With DFT (r2SCAN), we obtain for monoclinic Y6PN2S2 in C2/m, #12 a plasma frequency of 3.16 eV, a rms Fermi velocity of 4.50 ×10⁵ m/s, a resistivity times mean free path of 23.7 ×10⁻¹⁶ Ω m², a lowest plasma frequency of 2.73 eV, a highest plasma frequency of 3.61 eV and a resistivity times mean free path along best axis of 18.9 ×10⁻¹⁶ Ω m².

Calculations on monoclinic RuNiAs in P21/m, #11 with DFT (r2SCAN) yield a plasma frequency of 2.09 eV, a rms Fermi velocity of 2.10 ×10⁵ m/s, a resistivity times mean free path of 25.8 ×10⁻¹⁶ Ω m², a lowest plasma frequency of 1.53 eV, a highest plasma frequency of 2.71 eV and a resistivity times mean free path along best axis of 15.6 ×10⁻¹⁶ Ω m².

With DFT (r2SCAN), we obtain for tetragonal Ir4Sc5Si10 in P4/mbm, #127 a plasma frequency of 2.83 eV, a rms Fermi velocity of 3.72 ×10⁵ m/s, a resistivity times mean free path of 24.2 ×10⁻¹⁶ Ω m², a lowest plasma frequency of 1.93 eV, a highest plasma frequency of 4.08 eV and a resistivity times mean free path along best axis of 12.6 ×10⁻¹⁶ Ω m².

Calculations on orthorhombic Am2CeN3 in Immm, #71 with DFT (r2SCAN) yield a plasma frequency of 1.69 eV, a rms Fermi velocity of 1.41 ×10⁵ m/s, a resistivity times mean free path of 25.8 ×10⁻¹⁶ Ω m², a lowest plasma frequency of 1.06 eV, a highest plasma frequency of 2.11 eV and a resistivity times mean free path along best axis of 17.1 ×10⁻¹⁶ Ω m².

With DFT (r2SCAN), we obtain for orthorhombic Sc2P in Pnma, #62 a plasma frequency of 2.18 eV, a rms Fermi velocity of 2.28 ×10⁵ m/s, a resistivity times mean free path of 24.3 ×10⁻¹⁶ Ω m², a lowest plasma frequency of 1.75 eV, a highest plasma frequency of 2.84 eV and a resistivity times mean free path along best axis of 14.3 ×10⁻¹⁶ Ω m².

With r2SCAN+rVV10, we obtain for monoclinic HgAs2 in C2/m, #12 a plasma frequency of 2.26 eV, a rms Fermi velocity of 6.79 ×10⁵ m/s, a resistivity times mean free path of 70.9 ×10⁻¹⁶ Ω m², a lowest plasma frequency of 1.16 eV, a highest plasma frequency of 3.43 eV and a resistivity times mean free path along best axis of 35.5 ×10⁻¹⁶ Ω m².

With DFT (r2SCAN), we obtain for monoclinic Al3Ni2Mg2 in C2/m, #12 a plasma frequency of 5.12 eV, a rms Fermi velocity of 7.26 ×10⁵ m/s, a resistivity times mean free path of 15.0 ×10⁻¹⁶ Ω m², a lowest plasma frequency of 3.68 eV, a highest plasma frequency of 6.54 eV and a resistivity times mean free path along best axis of 9.91 ×10⁻¹⁶ Ω m².

With DFT (r2SCAN), we obtain for monoclinic In5Au2Sr4 in P2/m, #10 a plasma frequency of 3.92 eV, a rms Fermi velocity of 6.00 ×10⁵ m/s, a resistivity times mean free path of 21.2 ×10⁻¹⁶ Ω m², a lowest plasma frequency of 3.06 eV, a highest plasma frequency of 5.09 eV and a resistivity times mean free path along best axis of 14.0 ×10⁻¹⁶ Ω m².

Calculations on monoclinic Ni2Ti3Zr2 in C2/m, #12 with DFT (r2SCAN) yield a plasma frequency of 2.33 eV, a rms Fermi velocity of 2.04 ×10⁵ m/s, a resistivity times mean free path of 20.0 ×10⁻¹⁶ Ω m², a lowest plasma frequency of 2.06 eV, a highest plasma frequency of 2.55 eV and a resistivity times mean free path along best axis of 17.5 ×10⁻¹⁶ Ω m².

With DFT (r2SCAN), we obtain for monoclinic Sn2Ag2La in C2/m, #12 a plasma frequency of 3.65 eV, a rms Fermi velocity of 6.46 ×10⁵ m/s, a resistivity times mean free path of 25.2 ×10⁻¹⁶ Ω m², a lowest plasma frequency of 2.89 eV, a highest plasma frequency of 4.09 eV and a resistivity times mean free path along best axis of 20.4 ×10⁻¹⁶ Ω m².

With DFT (r2SCAN), we obtain for monoclinic Zn2Au4Ag3 in C2/m, #12 a plasma frequency of 7.65 eV, a rms Fermi velocity of 12.5 ×10⁵ m/s, a resistivity times mean free path of 10.9 ×10⁻¹⁶ Ω m², a lowest plasma frequency of 7.02 eV, a highest plasma frequency of 8.22 eV and a resistivity times mean free path along best axis of 9.40 ×10⁻¹⁶ Ω m².

Calculations on hexagonal Sn3PtRh2La3 in P-62m, #189 with DFT (r2SCAN) yield a plasma frequency of 2.90 eV, a rms Fermi velocity of 3.88 ×10⁵ m/s, a resistivity times mean free path of 24.8 ×10⁻¹⁶ Ω m², a lowest plasma frequency of 2.44 eV, a highest plasma frequency of 3.64 eV and a resistivity times mean free path along best axis of 16.4 ×10⁻¹⁶ Ω m².

With DFT (r2SCAN), we obtain for Mg3Zn5Ga6 in Pmmn a plasma frequency of 5.65 eV, a rms Fermi velocity of 8.99 ×10⁵ m/s, a resistivity times mean free path of 15.0 ×10⁻¹⁶ Ω m², a lowest plasma frequency of 4.95 eV, a highest plasma frequency of 6.76 eV and a resistivity times mean free path along best axis of 11.2 ×10⁻¹⁶ Ω m².

With DFT (r2SCAN), we obtain for orthorhombic Zn4LaBa in Imm2, #44 a plasma frequency of 3.19 eV, a rms Fermi velocity of 3.66 ×10⁵ m/s, a resistivity times mean free path of 20.2 ×10⁻¹⁶ Ω m², a lowest plasma frequency of 2.80 eV, a highest plasma frequency of 3.64 eV and a resistivity times mean free path along best axis of 16.5 ×10⁻¹⁶ Ω m².

With DFT (r2SCAN), we obtain for orthorhombic RuZr2Y in Immm, #71 a plasma frequency of 3.97 eV, a rms Fermi velocity of 4.54 ×10⁵ m/s, a resistivity times mean free path of 15.1 ×10⁻¹⁶ Ω m², a lowest plasma frequency of 3.81 eV, a highest plasma frequency of 4.18 eV and a resistivity times mean free path along best axis of 13.8 ×10⁻¹⁶ Ω m².

With DFT (r2SCAN), we obtain for tetragonal CuRh4Sc5 in P4/mmm, #123 a plasma frequency of 4.42 eV, a rms Fermi velocity of 5.85 ×10⁵ m/s, a resistivity times mean free path of 15.6 ×10⁻¹⁶ Ω m², a lowest plasma frequency of 4.26 eV, a highest plasma frequency of 4.71 eV and a resistivity times mean free path along best axis of 14.4 ×10⁻¹⁶ Ω m².